Calculated properties

When cubic AlB₃N₄ in P4̄3m, no. 215 (+1.5% uniaxial strain parallel to [111]) is calculated with PET-OMAD-S (machine-learned potential), the κ_l,avg (300 K) is 122.9 W/(m K), the lattice thermal conductivity perpendicular to the c axis at room temperature is 126.6 W/(m K), the c-axis phonon thermal conductivity κ_ph at room temperature is 115.4 W/(m K) and the directionally averaged lattice thermal conductivity at room temperature without isotope scattering is 129.5 W/(m K).
We ran PET-OMAD-S (machine-learned potential) on tetragonal tin silicide (SnSi₂) in I4̄m2, no. 119 (pressure: 6 GPa) and found that its κ_l,avg (300 K) is 17.68 W/(m K), its lattice thermal conductivity perpendicular to the c axis at room temperature is 21.03 W/(m K) and its directionally averaged lattice thermal conductivity at room temperature without isotope scattering is 18.94 W/(m K).
We ran r2SCAN on LiTiPdTl in F-43m and found that its κ_l,avg (300 K) is 5.176 W/(m K) and its directionally averaged lattice thermal conductivity at room temperature without isotope scattering is 5.269 W/(m K).
We ran r2SCAN on zinc-blende BeS in F-43m and found that its κ_l,avg (300 K) is 149.4 W/(m K) and its directionally averaged lattice thermal conductivity at room temperature without isotope scattering is 162.3 W/(m K).